Simulation summary

Q: What does r²SCAN give for rhombohedral Hf<sub>6</sub>W<sub>3</sub>Mo<sub>2</sub>Re<sub>6</sub>Zn (R-3m)?
A: The magnetic moment per formula unit is 0.00 μB.

Q: What does r²SCAN give for orthorhombic LaAgSi<sub>2</sub> (Cmcm)?
A: The total magnetic moment per formula unit is 0.00 μB.

Task: estimate the r²SCAN+rVV10 result for orthorhombic NaOH (Cmc2<sub>1</sub>).
Answer: magnetic moment 0.00 μB/formula unit

Task: estimate the r²SCAN result for triclinic RuAs<sub>3</sub>O<sub>9</sub> (P-1).
Answer: net moment m per formula unit 0.00 Bohr magnetons

Task: estimate the r²SCAN+rVV10 result for monoclinic C<sub>15</sub>H<sub>17</sub>CuN<sub>5</sub>O (P2<sub>1</sub>).
Answer: magnetic moment 1.00 μB/formula unit

Task: estimate the r²SCAN+rVV10 result for orthorhombic SiO<sub>2</sub> (Cmc2<sub>1</sub>).
Answer: net moment 0.00 μB/formula unit

Task: estimate the r²SCAN result for orthorhombic GdSbO<sub>3</sub> (Pnma).
Answer: net moment per formula unit 0.00 μB

Q: What does LDA give for HfNbV2Se8 (P2/m) (remark: doubtful: the cells may differ in a second way, such as a distortion that only some of them made, so their differences needn't come from the stated change; another spin order may be lower)?
A: The total spin moment is 1.85 μB/formula unit.